[DFT-HSE06] Li3Ba2SrBi3 (P6_3/mcm): B (HSE06) = 29 GPa, shear modulus (HSE06) = 24 GPa, elastic modulus E at the HSE06 level = 56 GPa